Calculated properties

scheelite-type strontium molybdate (I41/a, tetragonal)
functional: r2SCAN
hole effective mass in the Fröhlich model: 3.3 m0
Frohlich mass (electron): 2.7 m0

orthorhombic calcium scandate (CaSc2O4) (Pnma, orthorhombic)
functional: r2SCAN
hole effective mass in the Fröhlich model: 2.5 m0
Frohlich mass (electron): 1.1 m0